PdZn₃ [I4/mmm, tetragonal] / PET-OMat-S (machine-learned potential) / unit cell volume: 115.8 Å³ / number of atoms in the cell: 8
Pb₃SnTi₂O₉ [P4mm, tetragonal] / PBE / unit cell volume: 216.8 Å³ / number of formula units Z: 1
Hf₂Zr₂S₅Te₃ [Pm, monoclinic] / rVV10 / unit cell volume: 318.3 Å³ / number of atoms in the cell: 12
RuAl₅ [Pmmm, orthorhombic] / PBEsol / unit cell volume (6 atoms): 89.63 Å³ / volume per atom: 14.94 Å³
KHAs₂O₆ [P2₁/c, monoclinic] / PBE / unit cell volume: 569.7 Å³ / number of atoms in the cell: 40
PtS₂ [P2/m, monoclinic] / vdW-DF-cx / unit cell volume (Z = 1): 60.57 Å³ / volume per atom: 20.19 Å³
WZrSTe₃ [P3m1, trigonal] / rev-vdW-DF2 / unit cell volume: 157.2 Å³ / number of formula units Z: 1
VCoSi [Pnma, orthorhombic] / r²SCAN / unit cell volume: 141.1 Å³ / number of atoms in the cell: 12